[r2SCAN, Reuss's bound at 300 K] LaMg2Ni9 [R-3m]: r2SCAN Reuss-averaged bulk modulus at 300 K = 131.1 GPa
[r2SCAN, Reuss's bound at 300 K] Pd2Sn [Pnma]: r2SCAN Reuss-averaged bulk modulus at 300 K = 130.4 GPa